First-principles data

hexagonal BiCuO2 in P63/mmc, hexagonal by r²SCAN => unit-cell volume 138.2 Å³, number of atoms in the cell 8
orthorhombic TaSi5Ge6 in Pmm2, orthorhombic by PET-OMAD-S (machine-learned potential) => unit-cell volume (12 atoms) 262.6 Å³
orthorhombic Ta2S5 in Cmmm, orthorhombic by GGA-PBEsol => unit-cell volume 333.6 Å³, number of formula units Z 2
monoclinic SrLa16Au24Al7 in Cm, monoclinic by r²SCAN => unit-cell volume 2350 Å³, number of atoms in the cell 96
Au3BiSe4 in I-42m by r²SCAN => unit-cell volume (16 atoms) 443.2 Å³
BaCoZnAl in R3m by SevenNet-0 (machine-learned potential) => unit-cell volume (hexagonal axes) 276.4 Å³, number of atoms in the cell 12, volume per atom 23.04 Å³
hexagonal NaSc2S3 in P63/mmc, hexagonal by r²SCAN => unit-cell volume 232.4 Å³, number of formula units Z 2
tetragonal Cu2Sb in P4/nmm, tetragonal by GGA-PBEsol => unit-cell volume 94.80 Å³, number of atoms in the cell 6
Cu2CdGeTe4 in C2 by SG4 => unit-cell volume (16 atoms) 447.2 Å³
tetragonal PtAgRu6 in P4/mmm, tetragonal by SevenNet-0 (machine-learned potential) => unit-cell volume 117.2 Å³, number of formula units Z 1, volume per atom 14.66 Å³
trigonal AuBiTe2 in P3m1, trigonal by SevenNet-0 (machine-learned potential) => unit-cell volume (Z = 1) 150.5 Å³
tetragonal LaTiO2S in P4/mmm, tetragonal by SevenNet-l3i5 (machine-learned potential) => unit-cell volume 75.38 Å³, number of atoms in the cell 5
BaSnGeO5 in C2/c by r²SCAN => unit-cell volume 462.1 Å³, number of formula units Z 4
triclinic MgV3O6 in P1, triclinic by r2SCAN+U => unit-cell volume 112.1 Å³, number of formula units Z 1
MnFe14Co in Cmmm by r²SCAN => unit-cell volume 380.2 Å³, number of formula units Z 2
B2 IrAl in Pm-3m by revPBE => unit-cell volume (Z = 1) 27.74 Å³, volume per atom 13.87 Å³
rock-salt AgCl in Fm-3m, cubic by r2SCAN+D3(BJ) => unit-cell volume 166.2 Å³, number of formula units Z 4
trigonal Mn3NbZn8 in P3m1, trigonal by PET-OMat-S (machine-learned potential) => unit-cell volume 175.7 Å³, number of formula units Z 1
fluorite-type AuIn2 by LDA => unit-cell volume (Z = 4) 268.8 Å³, volume per atom 22.40 Å³
InGaSb2 in P4/mmm by PW91 => unit-cell volume 104.9 Å³, number of formula units Z 1
orthorhombic YB2 in Cmcm, orthorhombic by r²SCAN => unit-cell volume (Z = 4) 168.2 Å³
monoclinic Ni3WB4 in Cm, monoclinic by GGA-PBEsol => unit-cell volume 138.5 Å³, number of atoms in the cell 16
cubic AlBSF4 in F-43m, cubic by SevenNet-0 (machine-learned potential) => unit-cell volume 348.8 Å³, number of formula units Z 4
Ta8NiPt3 in P422 by GGA-PBEsol => unit-cell volume 201.5 Å³, number of formula units Z 1, volume per atom 16.79 Å³
cubic Sr3BiBr3 in Pm-3m, cubic by PET-MAD-S 1.6 (machine-learned potential) => unit-cell volume (7 atoms) 268.3 Å³, volume per atom 38.33 Å³
triclinic RbScZnBr3Cl3 in P1, triclinic by GGA-PBEsol => unit-cell volume 278.6 Å³, number of formula units Z 1
Zr3Ti2NbNi9 in Cm by GGA-PBEsol => unit-cell volume (30 atoms) 408.7 Å³
tetragonal LiZn2InSe4 in I-42m, tetragonal by GGA-PBEsol => unit-cell volume 381.7 Å³, number of formula units Z 2
Cu3BSe4 in I-42m by r²SCAN => unit-cell volume 296.6 Å³, number of formula units Z 2
orthorhombic Hf2Si2CGe3 in Amm2, orthorhombic by PET-OMat-S (machine-learned potential) => unit-cell volume (16 atoms) 320.5 Å³
orthorhombic GdNi3IrB in Cmmm, orthorhombic by r²SCAN => unit-cell volume (24 atoms) 314.6 Å³
tetragonal CsV7O16 in P-4, tetragonal by r²SCAN => unit-cell volume (24 atoms) 337.0 Å³, volume per atom 14.04 Å³